We ran DFT (r2SCAN) on orthorhombic Cs₂MoO₄ and found that its elastic constant (C11) is 43.3 GPa, its elastic constant (C12) is 13.6 GPa, its elastic constant (C13) is 14.7 GPa, its elastic constant (C22) is 30.9 GPa, its elastic constant (C23) is 15.8 GPa and its elastic constant (C33) is 35.3 GPa.
We ran DFT (r2SCAN) on LiAg₃Ru₂O₆ [C2/m] and found that its elastic constant (C46) is -4.0 GPa.
When Nd₃InC [Pm3̄m] is calculated with DFT (r2SCAN), the elastic constant (C11) is 136 GPa, the elastic constant (C12) is 33.9 GPa and the elastic constant (C44) is 48.9 GPa.
We ran DFT (r2SCAN) on DyFe6Ga6 [Immm] and found that its elastic constant (C11) is 243 GPa, its elastic constant (C12) is 60.1 GPa, its elastic constant (C13) is 85.2 GPa, its elastic constant (C22) is 262 GPa, its elastic constant (C23) is 47.1 GPa and its elastic constant (C33) is 251 GPa.
When Ca₂IrO₄ [Pbca] is calculated with DFT (r2SCAN), the elastic constant (C11) is 140 GPa, the elastic constant (C12) is 137 GPa, the elastic constant (C13) is 122 GPa, the elastic constant (C22) is 181 GPa, the elastic constant (C23) is 135 GPa and the elastic constant (C33) is 257 GPa.
When GdNiGe2 [Cmcm] is calculated with DFT (r2SCAN), the elastic constant (C44) is 66.1 GPa, the elastic constant (C55) is 51.6 GPa and the elastic constant (C66) is 55.7 GPa.
When Sc5AgZn4 [P4/mmm] is calculated with DFT (r2SCAN), the elastic constant (C11) is 122 GPa, the elastic constant (C12) is 63.4 GPa, the elastic constant (C13) is 65.5 GPa, the elastic constant (C33) is 120 GPa, the elastic constant (C44) is 68.8 GPa and the elastic constant (C66) is 69.2 GPa.
When BaVF₇ [P2₁/m] is calculated with DFT (r2SCAN), the elastic constant (C44) is 18.9 GPa, the elastic constant (C55) is 30.5 GPa, the elastic constant (C66) is 19.9 GPa, the elastic constant (C15) is 1.0 GPa, the elastic constant (C25) is -5.8 GPa and the elastic constant (C35) is 10.3 GPa.